Compound & Theory & Remark & Magnetic moment [μB/atom] \\
\hline
Co₃Al₂Si₃O₁₂ garnet & HSE06 & in its own antiferromagnetic order & 0.00 \\